Calculated properties

formula; symmetry; case; theory; remark; surface energy [J/m2]
monoclinic Sr3B2S6; No. 15; (001)-oriented surface; r²SCAN; -; 0.32
rhombohedral Y2CS; No. 166; (01-12)-oriented surface, Y-terminated, with CS beneath; r²SCAN; The ionisation energy lies outside the usual range, so it may be wrong; 1.86
cubic TaCu3Po4; No. 215; (311)-oriented surface; r²SCAN; perhaps lowered by a distortion; 0.43
hexagonal ZrFeSb; No. 186; (10-10)-oriented surface, 11.2 Å film; r2SCAN+rVV10; -; 1.59
RbScTe2; R-3m; (11-20) surface, 8.5 Å film; GGA-PBEsol; -; 0.37
tetragonal HfZr2Ge; No. 86; (201)-oriented surface; r²SCAN; -; 1.95
IrCuZn3; Cmmm; (311) surface; r²SCAN; -; 1.33
monoclinic NaMn3O6; No. 12; (010)-oriented surface, 12.6 Å film; r²SCAN; -; 0.96
monoclinic SbS; No. 14; (110)-oriented surface; r2SCAN+rVV10; -; 0.20
Mn2CrSbO6; R32; (10-14) surface; r2SCAN+U; -; 0.88
monoclinic Sr4Sb2Se; No. 9; (10-1)-oriented surface; r2SCAN+rVV10; perhaps lowered by a distortion; 0.73
monoclinic BaLa3LuSi3O13; No. 4; (11-1)-oriented surface; r²SCAN; -; 1.14
Sc2Hf3Ir3Cu2Sn2Sb3; Imm2; (010) surface; r²SCAN; -; 1.64
ZrTi2Nb6; C2/m; (010) surface, 4.6 Å film; AM05; doubtful: it includes the strain energy of another functional's geometry; 2.16
orthorhombic HgZnTe2; No. 31; (100)-oriented surface, 4.4 Å film; PET-OMat-S (machine-learned potential); -; 0.12
monoclinic GeSi11C12; No. 6; (310)-oriented surface; r²SCAN; -; 2.55
FeSi-type ruthenium monosilicide; No. 198; (211)-oriented surface; r²SCAN; may be polar; 2.51
monoclinic Ni8In3GaN2; No. 11; (100)-oriented surface, no spin; r²SCAN; perhaps lowered by a distortion; 1.15
orthorhombic silver(I) tungstate (Ag2WO4); No. 58; (011)-oriented surface; r²SCAN; -; 0.36
ScHfGe4; Amm2; (113) surface; r²SCAN; -; 1.25
Ruddlesden-Popper Sr3Fe2O7; -; (101)-oriented surface, terminated by a half layer of O, with FeO, O and Sr beneath; r²SCAN; -; 1.14
In3Te2; R-3m; (10-17) surface; r²SCAN; perhaps lowered by a distortion; 0.13
tetragonal BeSiSb2; No. 122; (112)-oriented surface; r2SCAN+rVV10; may be polar; 1.01
MAX-phase Ti2AlN; -; (20-21)-oriented surface; r²SCAN; -; 2.00
monoclinic Cd11Ti(CN2)12; No. 12; (33-1)-oriented surface; r²SCAN; -; 0.43
tetragonal Rb2SCl4; No. 139; (213)-oriented surface; r2SCAN+rVV10; -; 0.19
hexagonal Pt2Te; No. 194; (0001)-oriented surface, 8.7 Å film; HISS; doubtful: it includes the strain energy of another functional's geometry; 1.96
orthorhombic Ca3As4; No. 43; (130)-oriented surface, terminated by 2 As, with 3 Ca beneath; r2SCAN+rVV10; -; 0.78
cubic Fe7Rh; No. 229; (310)-oriented surface; r²SCAN; -; 2.49
orthorhombic BaZn2Sb2; No. 62; (001)-oriented surface; r2SCAN+rVV10; -; 0.66
tetragonal LiMg4RhF12; No. 109; (211)-oriented surface; r²SCAN; may be polar; 0.87
tetragonal InAl8; No. 139; (100)-oriented surface, 8.8 Å film; HSE; doubtful: it includes the strain energy of another functional's geometry; 0.85